Simulation summary

hybrid DFT (HSE06) gives MgInPTe (space group Pmn21) a unit-cell volume (8 atoms) of 234.4 Å³.
DFT (r2SCAN) gives trigonal In2Ti5N4 (space group #164) a volume of the conventional unit cell of 136.7 Å³, a number of atoms in the cell of 11 and a volume per atom of 12.43 Å³.
DFT (r2SCAN) predicts that LaZrPd2Sb2 (space group P-3m1) has a unit cell volume (6 atoms) of 136.0 Å³.
DFT (r2SCAN) gives trigonal BaSc3Al8 (space group #156) a unit-cell volume of 237.7 Å³ and a number of formula units Z of 1.
MS2 predicts that orthorhombic KLi2Bi (space group #59) has a unit cell volume (Z = 2) of 229.5 Å³ and a volume per atom of 28.68 Å³.
r²SCAN+D3(BJ) predicts that trigonal Hf5SSe5Te4 (space group #156) has a unit cell volume of 403.4 Å³ and a number of atoms in the cell of 15.
HSE06+D3 gives C7H5P (space group Pc) a unit cell volume (Z = 2) of 323.0 Å³.
DFT-PBEsol gives NaCu4S4 (space group P-3m1) a unit cell volume of 147.3 Å³, a number of formula units Z of 1 and a volume per atom of 16.37 Å³.
DFT-PBE gives tetragonal Fe4Ni (space group #87) a unit-cell volume (Z = 2) of 116.7 Å³.
r²SCAN0 gives cubic Hf7TiO16 (space group #225) a unit cell volume of 1003 Å³ and a number of formula units Z of 4.
r²SCAN+rVV10 predicts that monoclinic CsAsSe2 (space group #14) has a unit-cell volume (Z = 4) of 579.0 Å³.
DFT-PBEsol gives ordered Hf0.5Zr0.5O2 (space group #59) a unit cell volume (12 atoms) of 131.3 Å³.
DFT (r2SCAN) predicts that ThSnTe (space group P4/nmm) has a conventional cell volume of 179.8 Å³, a number of formula units Z of 2 and a volume per atom of 29.96 Å³.
BLYP gives Ba4SbCl5 (space group Immm) a unit cell volume of 825.2 Å³ and a number of atoms in the cell of 20.
mBEEF predicts that tetragonal CdZrN2 (space group #141) has a volume of the conventional unit cell of 208.1 Å³ and a number of atoms in the cell of 16.
DFT (r2SCAN) predicts that trigonal Al2Nb7O11 (space group #164) has a unit-cell volume of 228.8 Å³ and a number of atoms in the cell of 20.